DFT (r2SCAN) predicts that senarmontite (antimony(III) oxide) has a conventional cell volume (Z = 16) of 1445 Å³.

r²SCAN+rVV10 gives Ba2GaBiO [P21/m] a conventional cell volume of 308.2 Å³ and a number of formula units Z of 2.

DFT (r2SCAN) gives Ga3AlB2N6 [Cm] a conventional cell volume of 224.2 Å³ and a number of formula units Z of 2.

DFT (LDA) predicts that SrCaF4 [P4/mmm] has a conventional cell volume of 83.69 Å³, a number of formula units Z of 1 and a volume per atom of 13.95 Å³.

N12 gives Sr3RhC3P2N [Pm] a conventional cell volume of 419.9 Å³ and a number of formula units Z of 2.

PBE+D3(BJ) gives WMoSe4 [P-6m2] a conventional cell volume of 118.8 Å³ and a number of formula units Z of 1.

HSEsol gives Y3PdAl3Si2 [P-62m] a conventional cell volume (9 atoms) of 169.9 Å³.

MACE-MPA-0 (machine-learned potential) gives C54 titanium disilicide a conventional cell volume of 335.9 Å³ and a number of formula units Z of 8.